Simulation summary

DFT-r2SCAN gives tetragonal RhYP (I4₁md) an ωp of 3.73 eV, a Fermi velocity vF (rms) of 4.75 ×10⁵ m/s, a ρ0 × λ of 17.2 ×10⁻¹⁶ Ω m², a lowest Drude plasma frequency of 2.95 eV, a maximum plasma energy ħω_p of 4.07 eV and a ρ × λ (best axis) of 14.3 ×10⁻¹⁶ Ω m².
DFT-r2SCAN gives monoclinic Rh₂Sc₃La₂ (C2/m) an ωp of 2.57 eV, a Fermi velocity vF (rms) of 2.56 ×10⁵ m/s, a ρ0 × λ of 20.4 ×10⁻¹⁶ Ω m², a lowest Drude plasma frequency of 2.45 eV, a maximum plasma energy ħω_p of 2.70 eV and a ρ × λ (best axis) of 19.0 ×10⁻¹⁶ Ω m².
DFT-r2SCAN predicts that HfTa2Ir9 (P4/mmm) has an ωp of 5.01 eV, a Fermi velocity vF (rms) of 5.84 ×10⁵ m/s, a ρ0 × λ of 12.6 ×10⁻¹⁶ Ω m², a lowest Drude plasma frequency of 4.61 eV, a maximum plasma energy ħω_p of 5.20 eV and a ρ × λ (best axis) of 11.8 ×10⁻¹⁶ Ω m².
DFT-r2SCAN predicts that tetragonal MnW₄ (I4/m) has an ωp of 3.74 eV, a Fermi velocity vF (rms) of 3.02 ×10⁵ m/s, a ρ0 × λ of 12.8 ×10⁻¹⁶ Ω m², a lowest Drude plasma frequency of 3.66 eV, a maximum plasma energy ħω_p of 3.91 eV and a ρ × λ (best axis) of 10.8 ×10⁻¹⁶ Ω m².